Calculations on monoclinic RhSb2 [P21/c] with optB86b-vdW yield a net magnetic moment of 0.00 μB per formula unit.
With r2SCAN, we obtain for trigonal AsMg3Sb [P3m1] a net magnetic moment of 0.00 μB per formula unit.
With r2SCAN+rVV10, we obtain for cubic Be7C2N2 [Fd-3m] a net magnetic moment of 0.00 μB per formula unit.
Calculations on orthorhombic F6HgSr2 [Immm] with r2SCAN yield a net magnetic moment of 0.00 μB per formula unit.
With r2SCAN, we obtain for hexagonal MgN6W3 [P63/mmc] a net magnetic moment of 0.00 μB per formula unit.
Calculations on cubic K2O3SnZn [P213] with r2SCAN yield a net magnetic moment of 0.00 μB per formula unit.
Calculations on PdV2O6 [C2/c] with r2SCAN+U+rVV10 yield a net magnetic moment of 0.00 μB per formula unit.
With mBEEF, we obtain for tetragonal Al6FeMnSc8 [I4/mmm] (remark: another spin order may be lower) a net magnetic moment of 4.12 μB per formula unit.
With r2SCAN, we obtain for monoclinic Mo5O8Sr [P21/c] a net magnetic moment of 0.00 μB per formula unit.
Calculations on monoclinic CoNiSb6 [C2/m] with PBE yield a net magnetic moment of 0.00 μB per formula unit.
Calculations on cubic Ca3S4Zn [P-43m] with r2SCAN yield a net magnetic moment of 0.00 μB per formula unit.
With r2SCAN, we obtain for delafossite AgO2Yb (remark: the magnetic order is undecided) a net magnetic moment of 0.00 μB per formula unit.